Simulation summary

GdCoSi3 in Fmm2
functional: DFT-HSE06
theoretical electronic band gap: 0.00 eV

C2H14Cl2CuN10O14 in P-1
functional: r2SCAN+rVV10
magnetization M: 0.02 Bohr magnetons per atom

cubic TmRh3C in Pm-3m, cubic
functional: DFT-r2SCAN
formation energy per atom: -0.62 eV atom⁻¹

orthorhombic La2Mn5B4 in Fmmm, orthorhombic
functional: DFT-r2SCAN
magnetization M: 1.01 Bohr magnetons per atom

tetragonal PbZr2O2 in I4/mmm, tetragonal
functional: DFT-r2SCAN
formation energy per atom: -2.28 eV atom⁻¹

rhombohedral HgSn2As2 in R-3m, rhombohedral
functional: r2SCAN+rVV10, for the best-conducting or the mean polarisation
remark: above a zero of ε1 at 1.38 eV that is too damped to count
lowest plasmon resonance energy (max-conductivity or avg. polarization): 13.86 eV

Ga6Al2As5Sb3 in R3m
functional: DFT-r2SCAN
formation energy per atom: -0.34 eV atom⁻¹

Cs2NaSbCl6 double perovskite in Fm-3m, cubic
functional: DFT-HSE06
theoretical electronic band gap: 3.88 eV

LiAu2Cd in I-4m2, (112) surface
functional: DFT-r2SCAN
surface energy γ: 0.79 J/m^2

orthorhombic CrMn in Imma, orthorhombic
functional: DFT-r2SCAN
magnetization M: 0.00 Bohr magnetons per atom

orthorhombic La18Pd15ZnSn14 in Amm2, orthorhombic
functional: DFT-r2SCAN
cell volume per atom: 25.7 A^3/atom

ScVO2(SeO3)2 in P21/c
functional: DFT-r2SCAN
V_zz(Sc): -2.17 ×10²¹ V/m²
EFG asymmetry parameter η at the Sc site: 0.47
magnitude of the Sc quadrupole coupling constant: 11.5 MHz
max. NQR freq. (Sc): 2.41 MHz
V_zz(V): 4.27 ×10²¹ V/m²
EFG asymmetry parameter η at the V site: 0.19

RhAsTe in P213
functional: HSE06 + SOC
Seebeck coefficient S of the undoped material at 600 K: 542 uV/K
Seebeck coefficient S of the undoped material at 900 K: 317 uV/K

orthorhombic GeF2 in Pnma, orthorhombic
functional: r2SCAN+rVV10
effective mass of electrons along the crystallographic b axis: 0.73 m_0
electron m* (∥ c): 0.89 m_0
m_e*[100]: 1.7 m_0

La2Sb5 in P21/m
functional: r2SCAN+rVV10
theoretical electronic band gap: 0.00 eV

AmOBr in P4/nmm
functional: DFT-r2SCAN
bulk-to-shear modulus ratio: 1.33
longitudinal sound velocity: 2.64 km s⁻¹
transverse sound velocity: 1.62 km s⁻¹
Debye velocity: 1.79 km s⁻¹
characteristic Debye temperature Θ: 190 K
κ_ph,min: 0.42 W m⁻¹ K⁻¹

V3W in Cmcm
functional: DFT-r2SCAN
V–V nearest-neighbor distance: 2.59 Å
nearest-neighbour V–W distance: 2.61 Å

tetragonal CaZrV2O8 in I-4m2, tetragonal, calcium antisite on the zirconium site
functional: r2SCAN with HSE06 band edges
remark: further charges may be stable
FWHM at 300 K of the luminescence from electron capture by a centre of charge -1: 0.56 eV

tetragonal Sr2HgMoO6 in I4/m, tetragonal
functional: SevenNet-0 (machine-learned potential)
lowest Γ-point phonon frequency excluding acoustic modes (imaginary reported as negative): -112.8 cm⁻¹

trigonal NaPtTeO6 in P-31c, trigonal
functional: DFT-r2SCAN
mean Bader effective charge Q_B of Na: 0.90 e
mean Bader effective charge Q_B of Pt: 1.81 e
mean Bader effective charge Q_B of Te: 3.33 e
mean Bader effective charge Q_B of O: -1.01 e

monoclinic Ba3O2Br in P21/m, monoclinic
functional: r2SCAN+rVV10
nearest-neighbour Ba–O distance: 2.46 Å
nearest-neighbour Ba–Br distance: 3.39 Å

trigonal Ba8Ti3Nb4O24 in P3m1, trigonal
functional: DFT-r2SCAN
mean Bader effective charge Q_B of Ba: 1.60 e
mean Bader effective charge Q_B of Ti: 2.30 e
mean Bader effective charge Q_B of Nb: 2.78 e
mean Bader effective charge Q_B of O: -1.29 e

tetragonal CaHf4Ir5 in P4/mmm, tetragonal
functional: DFT-r2SCAN
Hf 5d orbital occupancy per atom: 2.9
centroid of the occupied Hf 5d PDOS (E_F = 0): -3.79 eV
Ir 5d orbital occupancy per atom: 8.0
centroid of the occupied Ir 5d PDOS (E_F = 0): -3.35 eV

delafossite YCuO2 in R-3m
functional: DFT-r2SCAN
strongest IR peak position: 328 cm⁻¹
integrated intensity of the strongest infrared absorption band: 1388 km/mol
infrared intensity sum: 2274 km/mol
highest longitudinal-optic (LO) polar mode frequency: 725 cm⁻¹